Computed values

Formula  Space group  Theory  Remark  Result
ZrV₃P₂  I4mm  HSE06  -  conventional cell volume (12 atoms) 167.5 Å³
CaThI₄Br₂  C2  rVV10  -  unit cell volume (Z = 2) 660.2 Å³; volume per atom 41.26 Å³
Ca₂MnSeO₆  I4/m  r²SCAN  not the ground state  unit cell volume (20 atoms) 221.8 Å³
CoNi₄  I4/m  PET-OMat-S (machine-learned potential)  -  unit cell volume 107.7 Å³; number of atoms in the cell 10
LiAg₃Cl₄  I4̄2m  PBEsol  -  cell volume 384.0 Å³; number of formula units Z 2
Cs₂NaTlF₆  Fm3̄m  r²SCAN  -  unit-cell volume 727.1 Å³; number of atoms in the cell 40; volume per atom 18.18 Å³
Zn₂AsBr  I4̄2d  PET-MAD-S 1.6 (machine-learned potential)  -  unit cell volume (16 atoms) 400.5 Å³; volume per atom 25.03 Å³
LiH₂OCl  Cmcm  PBEsol  -  volume of the conventional unit cell (Z = 8) 428.9 Å³